Simulation summary

We ran HSE06 on Li on Mg's site in LiMg2RuH7 (space group P63/mmc) and found that its transition level above valence band (+3/+1) is 1.74 eV, its transition level below conduction band (+3/+1) is 2.80 eV, its transition level above valence band (+1/-1) is 2.43 eV and its transition level below conduction band (+1/-1) is 2.12 eV.
We ran v2-sregTM on Ga4Al2NSb5 (space group Pm) and found that its density of states within about 0.4 eV of the Fermi level is 0.166 states/eV per atom.
We ran r2SCAN on SrCaMgH6 (space group P3m1) (1/1 superlattice) and found that its volume is 11 Å³/atom.
We ran HSE06 on ordered Mg0.8Zn0.2S (space group R-3m) and found that its calculated smallest direct gap is 3.342 eV and its median energy of the optical transitions is 7.612 eV.
When Mn2Fe3Co2Pt (space group C2/m) (under uniaxial strain of +3.6% in the [001] direction) is calculated with LDA, the net moment is 2.2 μB/atom.
When PtCu4 (space group I4/m) is calculated with r2SCAN, the states at Fermi level with spin-orbit coupling is 0.33 per eV per atom and the cohesive energy with spin-orbit coupling is 4.25 eV/atom.
We ran PET-OMat-S+D3(BJ) (machine-learned potential) on Y3Sc2In2N7 (space group I4/mmm) and found that its elastic constant C44 is 108.0 GPa, its Poisson's ratio (Hill average) is 0.225, its longitudinal speed of sound in a polycrystal is 7.194 km/s, its transverse speed of sound in a polycrystal is 4.284 km/s and its elastic Debye temperature is 598.9 K.
We ran HSE06 with spin–orbit coupling on holes in Sb2S3 (space group R-3m) and found that its highest power factor over relaxation time (with a coefficient of at least 100 microvolt per K, 300 K) is 23 ×10¹⁰ W/(m K² s).
We ran r2SCAN with spin–orbit coupling on Ag2BiScS4 (space group P2/m) (remark: The undoped crystal's own electrons and holes change the coefficient by 10 μV/K or more up to 10¹⁸ per cm³ at 900 K, and the second set's often at heavier doping and lower temperature too. Those values hang on the gap, and on giving electrons and holes the same relaxation time. r2SCAN usually makes a gap too narrow. HSE06 gives these bands a gap of 1.15 eV) and found that its undoped conductivity over relaxation time (600 K) is 0.0016 ×10¹⁸ per Ω m s and its undoped conductivity over relaxation time (900 K) is 0.060 ×10¹⁸ per Ω m s.
When FeV2Se4 (space group Cm) is calculated with r2SCAN, the bulk over shear modulus is 1.55, the longitudinal sound speed is 4.66 km/s, the transverse sound speed is 2.74 km/s, the mean sound speed is 3.04 km/s, the Debye temperature is 338 K and the minimum lattice thermal conductivity is 0.79 W/(m K).
When a (001) slab of calcium diantimonide (space group P2_1/m) (top layer Sb, then Ca) is calculated with r2SCAN+rVV10, the tensile surface stress averaged over directions is -1.1 N/m.
We ran r2SCAN on MoCr3 (space group Fm-3m) and found that its states at the Fermi level per eV per atom of its element (Mo 4d) is 0.17 and its states at the Fermi level per eV per atom of its element (Cr 3d) is 0.16.